Simulation summary

Task: estimate the r2SCAN+rVV10 result for C7H12NO5P (P-1).
Answer: V_zz(P) -3.61 ×10²¹ V/m², η of the EFG at P 0.62, V_zz(N) 2.59 ×10²¹ V/m², η of the EFG at N 0.40, N NQCC (absolute value) 1.28 MHz and highest ν_NQR(N) 1.09 MHz

Task: estimate the r2SCAN result for AgMnS2 (C2/m).
Answer: V_zz(Ag) -19.7 ×10²¹ V/m², η of the EFG at Ag 0.04, V_zz(Mn) -0.78 ×10²¹ V/m², η of the EFG at Mn 0.74, Mn NQCC (absolute value) 6.24 MHz and highest ν_NQR(Mn) 1.72 MHz

Task: estimate the r2SCAN result for Ba3MgN6Re2 (P-3m1).
Answer: V_zz(Mg) -0.48 ×10²¹ V/m², η of the EFG at Mg 0.00, Mg NQCC (absolute value) 2.31 MHz, highest ν_NQR(Mg) 0.692 MHz, V_zz(Re) 46.3 ×10²¹ V/m² and η of the EFG at Re 0.00

Task: estimate the r2SCAN result for CoFe3Zr2 (P6_3/mmc).
Answer: V_zz(Zr) -1.41 ×10²¹ V/m², η of the EFG at Zr 0.00, Zr NQCC (absolute value) 6.00 MHz, highest ν_NQR(Zr) 1.80 MHz, V_zz(Fe) -3.86 ×10²¹ V/m² and η of the EFG at Fe 0.19

Q: What does r2SCAN+rVV10 give for GeSF2 (Pnna)?
A: The V_zz(Ge) is 3.47 ×10²¹ V/m², the η of the EFG at Ge is 0.80, the Ge NQCC (absolute value) is 16.5 MHz, the highest ν_NQR(Ge) is 2.60 MHz, the V_zz(S) is -21.0 ×10²¹ V/m² and the η of the EFG at S is 0.37.

Q: What does r2SCAN+rVV10 give for C15H13FN2O (P2_1)?
A: The V_zz(O) is -13.7 ×10²¹ V/m², the η of the EFG at O is 0.41, the O NQCC (absolute value) is 8.49 MHz, the highest ν_NQR(O) is 2.47 MHz, the V_zz(F) is 27.0 ×10²¹ V/m² and the η of the EFG at F is 0.19.

Task: estimate the r2SCAN result for FrN2P (C2/c).
Answer: V_zz(Fr) 11.5 ×10²¹ V/m², η of the EFG at Fr 0.33, V_zz(P) -1.31 ×10²¹ V/m², η of the EFG at P 0.27, V_zz(N) 4.70 ×10²¹ V/m² and η of the EFG at N 0.42

Q: What does r2SCAN+U+rVV10 give for Cl6CrInTl2 (R-3)?
A: The V_zz(Cr) is 0.084 ×10²¹ V/m², the η of the EFG at Cr is 0.21, the Cr NQCC (absolute value) is 0.305 MHz, the highest ν_NQR(Cr) is 0.153 MHz, the V_zz(Cl) is 11.0 ×10²¹ V/m² and the η of the EFG at Cl is 0.12.

Task: estimate the r2SCAN result for Ca3Ag2Ge4 (C2/m).
Answer: V_zz(Ag) -3.17 ×10²¹ V/m² and η of the EFG at Ag 0.95

Q: What does r2SCAN+rVV10 give for Rb2CuMnS4 (Fddd)?
A: The V_zz(S) is -7.02 ×10²¹ V/m², the η of the EFG at S is 0.83, the S NQCC (absolute value) is 11.8 MHz and the highest ν_NQR(S) is 6.53 MHz.

Q: What does r2SCAN+U give for Ca2MnO6Ta (P-1)?
A: The V_zz(Ca) is -2.61 ×10²¹ V/m², the η of the EFG at Ca is 0.54, the Ca NQCC (absolute value) is 2.58 MHz, the highest ν_NQR(Ca) is 0.536 MHz, the V_zz(Mn) is -3.91 ×10²¹ V/m² and the η of the EFG at Mn is 0.15.

Q: What does r2SCAN+rVV10 give for K3Se8U3V (R-3m)?
A: The V_zz(K) is -1.68 ×10²¹ V/m², the η of the EFG at K is 0.34, the K NQCC (absolute value) is 2.45 MHz, the highest ν_NQR(K) is 1.25 MHz, the V_zz(V) is -1.88 ×10²¹ V/m² and the η of the EFG at V is 0.00.

Q: What does r2SCAN give for BaO6TeV (P-31c)?
A: The V_zz(Ba) is -7.40 ×10²¹ V/m², the η of the EFG at Ba is 0.02, the Ba NQCC (absolute value) is 42.2 MHz, the highest ν_NQR(Ba) is 21.1 MHz, the V_zz(V) is -10.6 ×10²¹ V/m² and the η of the EFG at V is 0.10.

Task: estimate the r2SCAN result for Ga3Sc3Zn (C2/m).
Answer: V_zz(Zn) 3.75 ×10²¹ V/m², η of the EFG at Zn 0.40, Zn NQCC (absolute value) 11.1 MHz and highest ν_NQR(Zn) 3.22 MHz

Q: What does r2SCAN give for Fe2GaY (Pmma)?
A: The V_zz(Y) is -3.77 ×10²¹ V/m², the η of the EFG at Y is 0.71, the V_zz(Ga) is 4.54 ×10²¹ V/m², the η of the EFG at Ga is 0.22, the Ga NQCC (absolute value) is 18.8 MHz and the highest ν_NQR(Ga) is 9.46 MHz.

Task: estimate the r2SCAN result for Ta5W (P4/mmm).
Answer: V_zz(W) -2.17 ×10²¹ V/m² and η of the EFG at W 0.00

Q: What does r2SCAN+rVV10 give for RbHg2InBr8 (P-1)?
A: The V_zz(Rb) is -3.78 ×10²¹ V/m², the η of the EFG at Rb is 0.16, the Rb NQCC (absolute value) is 12.2 MHz, the highest ν_NQR(Rb) is 6.13 MHz, the V_zz(In) is -9.42 ×10²¹ V/m² and the η of the EFG at In is 0.06.

Q: What does r2SCAN+U give for CrLi2NiO8P2 (P2_1/m)?
A: The V_zz(Ni) is -1.64 ×10²¹ V/m², the η of the EFG at Ni is 0.09, the Ni NQCC (absolute value) is 6.41 MHz, the highest ν_NQR(Ni) is 3.21 MHz, the V_zz(Cr) is 9.20 ×10²¹ V/m² and the η of the EFG at Cr is 0.10.

Q: What does r2SCAN+rVV10 give for AgAlBr3Cl (P1)?
A: The V_zz(Cl) is 11.2 ×10²¹ V/m², the η of the EFG at Cl is 0.65, the Cl NQCC (absolute value) is 22.2 MHz and the highest ν_NQR(Cl) is 11.8 MHz.

Task: estimate the r2SCAN+U result for CeCl6InSr (P-31c).
Answer: V_zz(Sr) 2.21 ×10²¹ V/m², η of the EFG at Sr 0.00, Sr NQCC (absolute value) 16.3 MHz, highest ν_NQR(Sr) 2.72 MHz, V_zz(In) 0.76 ×10²¹ V/m² and η of the EFG at In 0.00

Q: What does r2SCAN give for Hf4N6Y (Cmcm)?
A: The V_zz(Y) is 10.2 ×10²¹ V/m² and the η of the EFG at Y is 0.48.

Task: estimate the r2SCAN result for Li2Mg2RhPdZn2 (P-4m2).
Answer: V_zz(Pd) 0.78 ×10²¹ V/m², η of the EFG at Pd 0.00, Pd NQCC (absolute value) 12.5 MHz, highest ν_NQR(Pd) 3.75 MHz, V_zz(Zn) -1.81 ×10²¹ V/m² and η of the EFG at Zn 0.88

Task: estimate the r2SCAN result for FeNiSb2Zr2 (I-42d).
Answer: V_zz(Zr) -2.49 ×10²¹ V/m², η of the EFG at Zr 0.92, Zr NQCC (absolute value) 10.6 MHz, highest ν_NQR(Zr) 2.84 MHz, V_zz(Fe) 0.39 ×10²¹ V/m² and η of the EFG at Fe 0.00

Task: estimate the r2SCAN+rVV10 result for NpS4SnTl2 (P2/m).
Answer: V_zz(Sn) 1.53 ×10²¹ V/m² and η of the EFG at Sn 0.56

Q: What does r2SCAN give for Cu2NiY (Cmcm)?
A: The V_zz(Cu) is -0.94 ×10²¹ V/m², the η of the EFG at Cu is 0.53, the Cu NQCC (absolute value) is 5.02 MHz and the highest ν_NQR(Cu) is 2.63 MHz.

Q: What does r2SCAN+rVV10 give for FHfN (Pmmn)?
A: The V_zz(Hf) is 27.1 ×10²¹ V/m², the η of the EFG at Hf is 0.44, the Hf NQCC (absolute value) is 2208 MHz, the highest ν_NQR(Hf) is 463 MHz, the V_zz(N) is 0.53 ×10²¹ V/m² and the η of the EFG at N is 0.66.

Task: estimate the r2SCAN result for Mg2Pt9W (P4/mmm).
Answer: V_zz(Mg) 0.13 ×10²¹ V/m², η of the EFG at Mg 0.00, Mg NQCC (absolute value) 0.623 MHz, highest ν_NQR(Mg) 0.187 MHz, V_zz(W) 1.67 ×10²¹ V/m² and η of the EFG at W 0.00

Task: estimate the r2SCAN result for Al9CaRh2 (I4_1/amd).
Answer: V_zz(Ca) -1.06 ×10²¹ V/m², η of the EFG at Ca 0.00, Ca NQCC (absolute value) 1.05 MHz, highest ν_NQR(Ca) 0.224 MHz, V_zz(Rh) 2.81 ×10²¹ V/m² and η of the EFG at Rh 0.86

Q: What does r2SCAN+rVV10 give for PSb2Y5 (Pnma)?
A: The V_zz(Sb) is -6.62 ×10²¹ V/m², the η of the EFG at Sb is 0.49, the Sb NQCC (absolute value) is 86.9 MHz, the highest ν_NQR(Sb) is 25.0 MHz, the V_zz(P) is 2.26 ×10²¹ V/m² and the η of the EFG at P is 0.37.

Q: What does r2SCAN give for CrHf2Ni9 (P4/mmm)?
A: The V_zz(Cr) is 0.35 ×10²¹ V/m², the η of the EFG at Cr is 0.00, the Cr NQCC (absolute value) is 1.28 MHz and the highest ν_NQR(Cr) is 0.641 MHz.

Q: What does r2SCAN give for CaY2Zn3 (P4/mmm)?
A: The V_zz(Ca) is -1.36 ×10²¹ V/m², the η of the EFG at Ca is 0.00, the Ca NQCC (absolute value) is 1.35 MHz, the highest ν_NQR(Ca) is 0.288 MHz, the V_zz(Y) is 1.57 ×10²¹ V/m² and the η of the EFG at Y is 0.00.

Q: What does r2SCAN give for As2CuSc (P4/nmm)?
A: The V_zz(Sc) is 0.88 ×10²¹ V/m², the η of the EFG at Sc is 0.00, the Sc NQCC (absolute value) is 4.67 MHz, the highest ν_NQR(Sc) is 1.00 MHz, the V_zz(Cu) is 1.19 ×10²¹ V/m² and the η of the EFG at Cu is 0.00.